Calculated properties

| Crystal | Space group | Method | Remark | Result |
|---|---|---|---|---|
| In2GaAs3 | Imm2 | DFT-r2SCAN | - | volume of the unit cell 317.7 Å³; number of atoms in the cell 12 |
| triclinic Sr₂IrBiO₆ | P1̄ | DFT-HSE06 | not the ground state; doubtful | cell volume 143.1 Å³; number of atoms in the cell 10 |